DFT results

According to r2SCAN, Rb2C2O4 in Pbam has a root mean square displacement (RMSD) of Rb along the crystallographic a axis at 298 K of 0.140 Å, a u_rms(Rb) along b at 298 K of 0.140 Å, a root mean square atomic displacement (Rb, ∥ c, 298 K) of 0.146 Å, a root mean square displacement (RMSD) of C along the crystallographic a axis at 298 K of 0.114 Å, a u_rms(C) along b at 298 K of 0.114 Å and a root mean square atomic displacement (C, ∥ c, 298 K) of 0.130 Å.
At the r2SCAN level, Fe₂CoNiB₄ in Amm2, no. 38 shows an electronic DOS in a window of about ±0.2 eV centered on the Fermi energy of 0.342 states/eV per atom, a spin polarisation near the Fermi level of 26.42 % and a maximum local spin moment of 1.274 μ_B.